Computed values

Ca2ScGaS5 (Cmc21) | DFT-r2SCAN | electron Fröhlich coupling constant: 1.81 | electron polaron binding energy: 68 meV | polaron mass for electrons: 0.89 m0 | α_h: 2.01 | E_bind of the hole polaron: 77 meV | hole polaron effective mass: 1.2 m0
Zr3TiS8 (R-3m) | r2SCAN+rVV10 and r2SCAN | electron Fröhlich coupling constant: 1.53 | electron polaron binding energy: 53 meV | polaron mass for electrons: 0.80 m0 | α_h: 1.74 | E_bind of the hole polaron: 63 meV | hole polaron effective mass: 1.2 m0